formula; space group; system; functional; electron effective mass [m₀]
Rb2TlZn2F7; I4/mmm; -; DFT-r2SCAN; 0.60
In2Ga2P2AsSb; C2; 1/1 SL; TASK; 0.09
Ag2Cr3NbS8; P2/m; -; DFT-r2SCAN; 0.99
BiTiRuO6; P312; -; DFT-r2SCAN; 2.80
lithium aluminum molybdate (LiAlMo2O8); P-1; -; DFT-r2SCAN; 10.00
Tl5PuSe4; C2/m; -; r2SCAN+rVV10; 0.33
Rb2MgBrCl3; Immm; -; r2SCAN+rVV10; 0.40
LiBrF4; I-4; -; DFT-r2SCAN; 2.40
NaIrAsO6; P-31c; -; DFT-r2SCAN; 1.80
C6H6Te6; P21/c; -; r2SCAN+SOC; 2.30
Cu2InAlSSe3; P1; -; DFT-r2SCAN; 0.13
MgHgTeSe; Pm; -; DFT-r2SCAN; 0.11
Ti2CN4; P-3m1; -; DFT-PBEsol; 1.18
zinc antimonate (ZnSb2O6); P42/mnm; -; DFT-r2SCAN; 0.26
CdAu2F8; P4/mcc; -; DFT-r2SCAN; 1.60
AlTiV2O6; R3; -; r2SCAN+U; 12.00
Ba2SiS4; P21/m; -; DFT-r2SCAN; 0.94
SrSnN2; I-42d; -; DFT-r2SCAN; 0.25
GaAlSe3; Cmc21; -; GLLB-SC; 0.21
ZnSc2F8; C2/m; -; DFT-r2SCAN; 5.70
NaCl-type neodymium nitride; -; -; DFT-r2SCAN; 0.11
C17H12ClNO2; P-1; -; r2SCAN+rVV10; 7.30
AcAgF4; P4/mmm; -; DFT-r2SCAN; 0.52
BaBe2H6; C2/c; -; DFT-r2SCAN; 0.53